Calculated properties

- rhombohedral PbHgSeTe [R3m]: rSCAN volume of the conventional unit cell (hexagonal axes, Z = 3) 459.6 Å³, volume per atom 38.30 Å³
- rhombohedral magnesium nickel oxide MgNiO2 [R-3m]: PET-OMat-S (machine-learned potential) volume of the conventional unit cell (hexagonal axes, Z = 3) 113.9 Å³
- cubic zinc nickel sulfide ZnNi3S4 [P-43m]: PET-OMat-S (machine-learned potential) volume of the conventional unit cell (8 atoms) 133.0 Å³
- chalcopyrite CuAlSe2 [I-42d]: r2SCAN+rVV10 volume of the conventional unit cell 341.8 Å³, number of atoms in the cell 16